compound	symmetry	functional	remark	result
VGe₂	I4/mmm	DFT (LDA)	-	volume of the conventional unit cell (Z = 2) 83.68 Å³; volume per atom 13.95 Å³
MoCu	P4/mmm	DFT (PBEsol)	-	volume of the conventional unit cell (Z = 1) 26.75 Å³; volume per atom 13.38 Å³
La₂CoNiO₆	R-3	DFT (PBEsol)	doubtful	cell volume V (hexagonal axes, 30 atoms) 329.4 Å³
BaRhSn	C2/m	DFT (r2SCAN)	-	volume of the unit cell 342.4 Å³; number of atoms in the cell 12
Ir₂Pt₃PdSi₃	Amm2	DFT (PBEsol)	-	cell volume V 255.2 Å³; number of atoms in the cell 18
InAl₂As₃	Imm2	GFN1-xTB (tight binding)	-	unit cell volume (Z = 2) 273.8 Å³
ScRh₅Sb	P4/mmm	hybrid DFT (HSE06)	-	volume of the unit cell 112.8 Å³; number of atoms in the cell 7
Sr₂MnSbO₆	C2/m	DFT (r2SCAN)	-	conventional cell volume (Z = 2) 250.0 Å³
Hf3SeTe5	P3m1	rev-vdW-DF2	-	unit cell volume 261.3 Å³; number of atoms in the cell 9
Ba6BiAl(BO3)6	P-3m1	r2SCAN+rVV10	-	conventional cell volume 425.0 Å³; number of formula units Z 1; volume per atom 13.28 Å³
Fr₂GeOS₂	C2/m	r2SCAN+rVV10	-	conventional cell volume (24 atoms) 768.7 Å³; volume per atom 32.03 Å³
CrNb₂AlC₃	R3m	DFT (PBEsol)	-	unit-cell volume (hexagonal axes, 21 atoms) 229.5 Å³; volume per atom 10.93 Å³
CeCu2Pb2	I4/mmm	hybrid DFT (HSE06)	-	conventional cell volume (10 atoms) 231.7 Å³
TiO₂	C2/m	DFT (r2SCAN)	-	volume of the conventional unit cell 197.3 Å³; number of formula units Z 6; volume per atom 10.96 Å³
GaAl₄P₅	I-4	GFN1-xTB (tight binding)	-	volume of the conventional unit cell (20 atoms) 432.2 Å³
MnP-type PtGe	Pnma	PBE+D3	-	volume of the conventional unit cell 130.3 Å³; number of formula units Z 4
Lu2NbBiO8	C2	SevenNet-0 (machine-learned potential)	-	unit cell volume (24 atoms) 303.0 Å³
Cu₂BeSnTe₄	Pmn2₁	r2SCAN+rVV10	-	cell volume V 425.0 Å³; number of formula units Z 2
AuCuBi₂O₂Se₂	P-4m2	DFT (r2SCAN)	-	volume of the unit cell 145.9 Å³; number of atoms in the cell 8
RbSnBi	Pnma	DFT (r2SCAN)	-	unit cell volume (Z = 8) 1042 Å³
TaSn	I4₁/amd	DFT (r2SCAN)	-	cell volume V 156.9 Å³; number of atoms in the cell 8
Pb₃MoO₆	R-3	DFT (r2SCAN)	-	volume of the conventional unit cell (hexagonal axes) 984.8 Å³; number of formula units Z 6; volume per atom 16.41 Å³
C₅H₅N₃S	P-1	rVV10	-	unit-cell volume (28 atoms) 293.3 Å³
BaMg₂AgAl	I4mm	HISS+SOC	-	unit-cell volume 274.4 Å³; number of atoms in the cell 10
CaGeN2	I-42d	DFT (r2SCAN)	-	unit-cell volume 210.1 Å³; number of formula units Z 4
PbAs₃	C2/m	DFT (r2SCAN)	-	unit cell volume 416.5 Å³; number of atoms in the cell 16
Sr₂Cu(BO₃)₂	P2₁/c	DFT (r2SCAN)	-	conventional cell volume 271.5 Å³; number of formula units Z 2
Ba₂ScAl₃O₈	P3	hybrid DFT (HSE06)	-	unit-cell volume 221.1 Å³; number of atoms in the cell 14; volume per atom 15.79 Å³
Heusler TiFe2Sn	Fm-3m	DFT (LDA)	-	volume of the conventional unit cell (Z = 4) 205.7 Å³
CClF₃	Cmc2₁	rVV10	-	unit cell volume 311.0 Å³; number of formula units Z 4
Li₂SnO₃	C2/c	PET-OMat-S (machine-learned potential)	-	unit cell volume 242.9 Å³; number of atoms in the cell 24; volume per atom 10.12 Å³
LuTiNO2	I212121	HISS	-	unit-cell volume 221.5 Å³; number of atoms in the cell 20